First-principles data

Q: What does PBEsol give for 3R-LaCuO2?
A: The unit cell volume (hexagonal axes, 12 atoms) is 212.3 Å³.

Task: estimate the HISS result for Sn3GeSi (R3m).
Answer: unit cell volume (hexagonal axes) 860.3 Å³ and number of formula units Z 6

Task: estimate the PET-OMat-S (machine-learned potential) result for NaTlInNbTe4 (I222, orthorhombic).
Answer: unit cell volume (16 atoms) 563.5 Å³

Task: estimate the HSE06 result for SnSi2GeSe8 (C2, monoclinic).
Answer: unit cell volume 692.3 Å³ and number of formula units Z 2

Q: What does optB86b-vdW give for Sn2SSe3 (P3m1, trigonal)?
A: The unit cell volume is 145.2 Å³ and the number of formula units Z is 1.

Q: What does r2SCAN give for hexagonal Mn3Ge?
A: The unit cell volume (8 atoms) is 109.3 Å³.

Q: What does PBEsol give for TiWP (Pnma, orthorhombic)?
A: The unit cell volume (12 atoms) is 171.1 Å³.

Task: estimate the PBEsol result for layered perovskite potassium tetrafluoronickelate(II) (remark: not the ground state).
Answer: unit cell volume 207.7 Å³ and number of formula units Z 2